Simulation summary

Compound	Space group	Theory	Remark	Result	experimental value
orthorhombic RbNaMo3O10	Pnma, orthorhombic	r²SCAN	-	electron effective mass me* along the b direction 0.78 m_e	-
monoclinic Tl2Sn3Cl8	C2/m, monoclinic	r²SCAN+rVV10	-	EFG Vzz (Tl) -5.00 ×10²¹ V/m²; electric field gradient asymmetry η at the thallium nucleus 0.65	-
Sn(100) on PoO2(111)	-	r²SCAN+rVV10 with HSE06 band edges	this method failed a lab check: a barrier's change between two metals on one substrate	φBp 2.44 eV	-
LaZn2Si2	P4/mmm	r²SCAN	-	EFG Vzz (La) 6.00 ×10²¹ V/m²; electric field gradient asymmetry η at the lanthanum nucleus 0.00; size of the La NMR quadrupolar coupling CQ 29.9 MHz; highest NQR transition frequency for La 6.41 MHz; EFG Vzz (Zn) 3.13 ×10²¹ V/m²; electric field gradient asymmetry η at the zinc nucleus 0.82	-
orthorhombic TiW	Pmma, orthorhombic	r²SCAN	-	single-crystal elastic constant C11 277 GPa; single-crystal elastic constant C12 159 GPa; single-crystal elastic constant C13 133 GPa; single-crystal elastic constant C22 268 GPa; single-crystal elastic constant C23 141 GPa; single-crystal elastic constant C33 241 GPa	-
(010) orthorhombic FeGaAl surface	Pmmm, orthorhombic	r²SCAN	-	γ_surf 1.54 J/m2	-
hexagonal CaHg2	P6/mmm, hexagonal	r²SCAN	-	formation energy -0.53 eV per atom	CaHg2 (phase not stated): formation enthalpy -169 kJ/mol (298 K, Knudsen effusion mass spectrometry)
RbAu3Se2	P-3m1	mBEEF	-	formation energy -0.57 eV per atom	-